{"formula": "Ti3Ni7", "sg": "C2/m", "xc": "r2SCAN", "conventional cell volume [Å³]": 235.8, "number of formula units Z": 2}
{"formula": "Pb5Cs4", "sg": "#79", "xc": "r2SCAN", "cell volume V [Å³]": 938.5, "number of atoms in the cell": 18, "volume per atom [Å³]": 52.14}
{"formula": "HfGeO4", "sg": "F-43m", "xc": "MACE-MPA-0+D3(BJ) (machine-learned potential)", "unit cell volume (24 atoms) [Å³]": 609.8, "volume per atom [Å³]": 25.41}
{"formula": "enargite Cu3AsS4", "xc": "HSE06", "cell volume (Z = 2) [Å³]": 295.4}
{"formula": "Sr3P2", "sg": "#164", "xc": "PBE", "volume of the conventional unit cell [Å³]": 159.5, "number of atoms in the cell": 5, "volume per atom [Å³]": 31.90}
{"formula": "ZnMg3O4", "sg": "#166", "xc": "PET-OMat-S+D3(BJ) (machine-learned potential)", "volume of the unit cell (hexagonal axes) [Å³]": 227.9, "number of formula units Z": 3, "volume per atom [Å³]": 9.497}
{"formula": "Zr2LiN3", "sg": "#63", "xc": "r2SCAN", "cell volume V [Å³]": 331.4, "number of formula units Z": 4}
{"formula": "Rb4PaPu3S8", "sg": "R-3m", "xc": "r²SCAN+rVV10", "cell volume (hexagonal axes) [Å³]": 1366, "number of atoms in the cell": 48, "volume per atom [Å³]": 28.46}
{"formula": "Ni2YSi2", "sg": "#139", "xc": "MACE-MPA-0 (machine-learned potential)", "unit cell volume [Å³]": 152.2, "number of formula units Z": 2}
{"formula": "W2Zr", "sg": "#227", "xc": "PBE", "conventional cell volume (Z = 8) [Å³]": 447.5}
{"formula": "As", "sg": "Im-3m", "xc": "PBE+D3(BJ)", "volume of the conventional unit cell (2 atoms) [Å³]": 36.15}
{"formula": "SnBaTe2", "sg": "#166", "xc": "PBEsol", "unit-cell volume (hexagonal axes) [Å³]": 439.0, "number of atoms in the cell": 12}